DFT results

PdSiF6 (R-3); r2SCAN meta-GGA; net magnetic moment: 0.25 μB/atom
Ba3TeO6 (R-3); r²SCANh; net magnetic moment: 0.00 μB/atom
Tm2GaSi3 (Imm2, orthorhombic); r2SCAN meta-GGA (remark: 4f moments left out); net magnetic moment: 0.00 μB/atom
YMnFeP2 (I-4m2); r2SCAN meta-GGA; net magnetic moment: 0.00 μB/atom
LaMnAl4 (Cmcm, orthorhombic); r2SCAN meta-GGA; net magnetic moment: 0.00 μB/atom
Zn2MnF6 (R3, rhombohedral); r²SCAN+U; net magnetic moment: 0.56 μB/atom
BaNiC2O6 (R-3m, rhombohedral); HSE06 hybrid DFT (remark: not the ground state); net magnetic moment: 0.20 μB/atom
CoIr7 (Fm-3m, cubic); r2SCAN meta-GGA; net magnetic moment: 0.42 μB/atom
CaMnRuSi2 (I-4m2, tetragonal); BEEF-vdW; net magnetic moment: 0.49 μB/atom
Y3CoIn (P-1, triclinic); r2SCAN meta-GGA; net magnetic moment: 0.00 μB/atom
OsSe6 (C2, monoclinic); r²SCAN+rVV10; net magnetic moment: 0.00 μB/atom
CsAgMoBr6 (C2, monoclinic); r²SCAN+U+rVV10; net magnetic moment: 0.00 μB/atom
CNAS (Ca3Al3NbSi2O14); r2SCAN meta-GGA; net magnetic moment: 0.00 μB/atom
La2CuRhO6 (R-3, rhombohedral); r2SCAN meta-GGA; net magnetic moment: 0.20 μB/atom
Mn4Al4SiGe3 (I4mm, tetragonal); GGA-PBEsol; net magnetic moment: 0.55 μB/atom
Co4Pd3Ni (Immm, orthorhombic); r2SCAN meta-GGA; net magnetic moment: 1.18 μB/atom